Computed values

DFT-PBE predicts that LaCu3O4 in Pm-3n has a cell volume of 194.4 Å³ and a number of formula units Z of 2. SevenNet-0 (machine-learned potential) gives Sb2FeGaO6 in R3 a cell volume (hexagonal axes) of 392.1 Å³ and a number of formula units Z of 3. DFT-PBEsol gives cubic spinel zinc thioaluminate a cell volume of 992.5 Å³, a number of atoms in the cell of 56 and a volume per atom of 17.72 Å³. DFT-PBEsol gives BaPtS in P6_3/mmc a cell volume (Z = 2) of 137.5 Å³. DFT (r2SCAN) gives ScTiNbAu in P4mm a cell volume (Z = 1) of 73.34 Å³ and a volume per atom of 18.33 Å³. DFT (r2SCAN) gives Sr2HfO3F2 in P4/nmm a cell volume of 246.8 Å³, a number of formula units Z of 2 and a volume per atom of 15.43 Å³. HSEsol gives olivine-type cadmium orthogermanate in Pnma a cell volume of 374.6 Å³ and a number of atoms in the cell of 28. DFT-PBE gives LuEr2Mn2Si3 in Cmcm a cell volume of 592.0 Å³, a number of atoms in the cell of 32 and a volume per atom of 18.50 Å³. DFT (r2SCAN) gives CO2 in P21/c a cell volume of 609.4 Å³ and a number of atoms in the cell of 72. PET-OMat-S (machine-learned potential) predicts that brannerite-type MnV2O6 in C2/m has a cell volume of 212.9 Å³, a number of formula units Z of 2 and a volume per atom of 11.83 Å³. MS2 predicts that NaCl-type scandium antimonide has a cell volume (Z = 4) of 199.4 Å³. PET-OMat-S (machine-learned potential) predicts that BaMgTe2O7 in Ama2 has a cell volume of 651.3 Å³ and a number of formula units Z of 4. PET-OMat-S (machine-learned potential) gives MnCoFe2Ni2 in P2/m a cell volume of 65.78 Å³ and a number of atoms in the cell of 6. SevenNet-0 (machine-learned potential) predicts that Pt2Ni2CoRu3 in I4mm has a cell volume of 212.6 Å³ and a number of formula units Z of 2. rVV10 predicts that C2H3AuClN in P2_1/m has a cell volume of 223.1 Å³ and a number of atoms in the cell of 16. DFT (r2SCAN) gives Lu2Hf3 in P2/m a cell volume (Z = 8) of 991.2 Å³ and a volume per atom of 24.78 Å³.